Crystal & Space group & Method & Result \\
\hline
rhombohedral InB₅N₆ & R32, #155 & PBE+D3(BJ) & unit cell volume (hexagonal axes, 36 atoms) 362.7 Å³; volume per atom 10.07 Å³ \\
orthorhombic lead(II) bromide & - & LAK & volume of the unit cell 397.8 Å³; number of formula units Z 4 \\